Calculated properties

As measured, NbSe2 (P63/mmc) has a density of 6.28 g/cm³. When NbSe₂ (P6₃/mmc, #194) is calculated with vdW-DF3-opt2, the density is 6.52 g/cm³, the energy above competing phases is -34 meV/atom and the states at Fermi level is 0.93 per eV per atom.
Measurements on Ga0.5In0.5P (alloy, F-43m) at ambient pressure find a band gap of 1.9 eV (298 K, direct, random alloy (disordered Ga/In)). We ran DD-r²SCANH on InGaP₂ (P3m1, #156) (at 0.5 GPa) and found that its calculated smallest direct gap is 1.513 eV.
We ran r2SCAN meta-GGA on Zr₂RhZn (P4/mmm, #123) and found that its interband ε2 (0.5 eV) is 64, its interband ε2 (0.75 eV) is 46, its interband ε2 (1 eV) is 32, its interband ε2 (1.25 eV) is 28, its interband ε2 (1.5 eV) is 25 and its interband ε2 (2 eV) is 21.
We ran r2SCAN meta-GGA on K₂Al₂H₂O₃ (C2/m, #12) and found that its calculated least direct gap is 5.59 eV.
We ran DFT (PBEsol) on ZrVC (Cmmm, #65) and found that its formation energy is -0.55 eV per atom.
We ran r2SCAN meta-GGA on BiB3O6 (Pca21) and found that its bulk over shear modulus is 1.29, its longitudinal sound speed is 6.90 km/s, its transverse sound speed is 4.26 km/s, its mean sound speed is 4.69 km/s, its Debye temperature is 676 K and its minimum lattice thermal conductivity is 2.0 W/(m K).
When NiPt₆Zn (P4/mmm, #123) is calculated with r²SCAN + spin-orbit coupling, the orbital moments (spins along c, Ni) is 0.036 μB and the orbital moments (spins along a, Ni) is 0.038 μB.
We ran r2SCAN meta-GGA on ScRu₂B₃ (Cmcm, #63) and found that its mean ε2 of the transitions between bands from 800 to 2500 nm is 19.9, its mean absorption of a small sphere in water from 700 to 1350 nm is 3.24 μm² per μm³ and its mean absorption of a small sphere in water from 400 to 700 nm is 8.0 μm² per μm³.
We ran r²SCAN+rVV10 on C₁₀H₁₆F₆N₁₀O₂Si (P1̄, #2) and found that its electron effective mass is 7.10 electron masses.
We ran r²SCAN+rVV10 on Y4PTe2S (P2/m) and found that its reflectance (450 nm) is 23 %, its reflectance (550 nm) is 31 %, its reflectance (633 nm) is 35 % and its reflectance (650 nm) is 36 %.
When the La₂GaN₃ (010) surface (C2/c, #15) (terminated by a half layer of Ga₄N₂, with La₂N₃ beneath) is calculated with r2SCAN meta-GGA, the tensile surface stress averaged over directions is 1.3 N/m.
When Ba₆NaCd₂In₃ (Immm, #71) (+1% isotropic strain within the (010) plane) is calculated with HSE06 hybrid DFT, the density of states within about 0.4 eV of the Fermi level is 0.716 states/eV per atom, the energy relative to the unstrained cell is 0.891 meV/atom and the mean in-plane stress, positive in tension is 0.292 GPa.
We ran r2SCAN meta-GGA on Ti3CoIr2GaAl2 (Amm2) and found that its log moment slope with log volume is 3.18 and its hydrostatic bulk modulus is 184 GPa.
When Li₂CdUCl₈ (P2/m, #10) is calculated with r²SCAN+U, the volume is 25.0 Å³ per atom.
We ran r2SCAN meta-GGA on SrZnF₄ (P2₁/c, #14) and found that its electron density of states mass is 0.55 m_e, its effective density of conduction states at 300 K is 1e+19 per cm³, its distance to the next conduction band is 2.34 eV, its hole mass is 2.8 m_e, its hole density of states mass is 9.8 m_e and its effective density of valence states at 300 K is 7.7e+20 per cm³.
We ran DFT (PBEsol) on Ti₄Ru₃Ag (Pmmm, #47) and found that its bulk modulus is 202 GPa.
We ran r2SCAN meta-GGA on SrGeO₃ (Pm3̄m, #221) and found that its formation energy is -2.44 eV per atom.
When MoSi2-type Ti₂Zn (I4/mmm, #139) is calculated with DFT (PBEsol) (remark: without LO-TO splitting), the highest zone-center phonon is 281 cm⁻¹.
When Na₂Pb(OH)₆ (R3̄, #148) is calculated with r²SCAN+rVV10, the electrons per atom (filled shells, H 1s) is 0.3 and the band centre from the valence band top (filled shells, H 1s) is -4.62 eV.
We ran r²SCAN+rVV10 on C₆H₁₄N₈O₂ (C2/c, #15) and found that its field gradient Vzz (O) is -13.3 ×10²¹ V/m², its field gradient's asymmetry (O) is 0.74, its quadrupole coupling size (O) is 8.26 MHz and its highest NQR line (O) is 2.28 MHz.
We ran r2SCAN meta-GGA on Ta5B2As (I4/mcm) and found that its field gradient Vzz (B) is 0.72 ×10²¹ V/m², its field gradient's asymmetry (B) is 0.25, its quadrupole coupling size (B) is 0.711 MHz, its highest NQR line (B) is 0.359 MHz, its field gradient Vzz (As) is 7.04 ×10²¹ V/m² and its field gradient's asymmetry (As) is 0.00.
We ran r²SCAN+rVV10 on Pm-3m AuZn(111) on P63/mmc MoSe2(0001) and found that its shortest distance across is 2.74 Å and its interface dipole is 0.07 eV.
We ran r²SCAN+U on CaV(BO₃)₂ (P1̄, #2) and found that its bulk modulus is 133 GPa.
When K₂CuMnS₄ (Fddd, #70) is calculated with r2SCAN meta-GGA, the effective density of valence states at 300 K is 1.3e+20 per cm³, the distance to the next valence band of its spin is 0.00 eV and the distance to the valence top of the other spin is 0.18 eV.